DFT results

When Ag2IrCu21 in P2/m is calculated with hybrid DFT (HSE06), the conventional cell volume (Z = 1) is 301.8 Å³.
When skutterudite CoAs3 in Im-3 is calculated with DFT-PBE, the conventional cell volume is 565.0 Å³ and the number of atoms in the cell is 32.
When Rb2HgSe2 in C2/m is calculated with r2SCAN+rVV10, the conventional cell volume is 395.6 Å³ and the number of atoms in the cell is 10.
We ran r2SCAN+rVV10 on HfSi2C3 in P3m1 and found that its conventional cell volume (Z = 1) is 68.23 Å³.
When VPt in P4/mmm is calculated with r2SCAN+SOC, the conventional cell volume (Z = 1) is 27.94 Å³.
We ran r2SCAN+U on BaPbCr2O5 in P4/nmm and found that its conventional cell volume (Z = 2) is 249.5 Å³.
We ran DFT-PBEsol on Pd5Sn in Pmmn and found that its conventional cell volume (12 atoms) is 183.2 Å³.
When Ti5Co4Au in P4/mmm is calculated with DFT (r2SCAN), the conventional cell volume (10 atoms) is 140.6 Å³.
We ran N12-SX on MgHfRhGa in F-43m and found that its conventional cell volume is 266.9 Å³ and its number of atoms in the cell is 16.
When HfSiO4 in Cmmm is calculated with DFT-PBEsol, the conventional cell volume (Z = 2) is 121.8 Å³ and the volume per atom is 10.15 Å³.
We ran DFT-PBEsol on ZrP2 in Pnma and found that its conventional cell volume (12 atoms) is 194.6 Å³.
When Ga4As3P in Pmm2 is calculated with CHGNet 0.3.0 (machine-learned potential), the conventional cell volume is 182.8 Å³ and the number of atoms in the cell is 8.
When Sn2Ge11Si in R3m is calculated with DFT-PBEsol, the conventional cell volume (hexagonal axes) is 1016 Å³, the number of atoms in the cell is 42 and the volume per atom is 24.18 Å³.
When HfSiGe2 in P3m1 is calculated with DFT-PBEsol, the conventional cell volume is 289.7 Å³ and the number of atoms in the cell is 12.
When BiAlO3 in R3m is calculated with MACE-MPA-0 (machine-learned potential), the conventional cell volume (hexagonal axes) is 176.1 Å³, the number of atoms in the cell is 15 and the volume per atom is 11.74 Å³.
We ran r2SCAN+U on Ti8O11 in Cm and found that its conventional cell volume (38 atoms) is 417.2 Å³ and its volume per atom is 10.98 Å³.
When LiLaCu2P2 in P-3m1 is calculated with DFT (r2SCAN), the conventional cell volume (Z = 1) is 97.04 Å³.
When Mg3TeSe2 in Immm is calculated with WC, the conventional cell volume is 271.5 Å³, the number of formula units Z is 2 and the volume per atom is 22.62 Å³.
When ScCdAu4 in F-43m is calculated with hybrid DFT (HSE06), the conventional cell volume is 465.0 Å³, the number of formula units Z is 4 and the volume per atom is 19.38 Å³.
We ran r2SCAN+D4 on (PHICl)(PHI2) in P1 and found that its conventional cell volume (Z = 1) is 223.6 Å³.
When LaIrO4 in P21/c is calculated with DFT (r2SCAN), the conventional cell volume (Z = 4) is 318.5 Å³.
When CrCo2Ru in I-4m2 is calculated with MACE-MPA-0 (machine-learned potential), the conventional cell volume (Z = 2) is 93.79 Å³.
We ran WC on Li2ZnSiSe2Te2 in C2 and found that its conventional cell volume is 399.0 Å³, its number of formula units Z is 2 and its volume per atom is 24.94 Å³.
When Ca2AgNi2(AsO4)3 in C2/c is calculated with r2SCAN+U, the conventional cell volume is 992.0 Å³, the number of atoms in the cell is 80 and the volume per atom is 12.40 Å³.